Calculated properties

Al<sub>8</sub>Cu (space group I4/mmm, No. 139) was studied in DFT-PBEsol, where its volume of the conventional unit cell (Z = 2) equals 279.5 Å³ and its volume per atom equals 15.53 Å³.
GeO<sub>6</sub>Sr<sub>2</sub>Ti (space group Fm-3m, No. 225) was studied in DFT-r2SCAN, where its volume of the conventional unit cell (40 atoms) equals 458.0 Å³ and its volume per atom equals 11.45 Å³.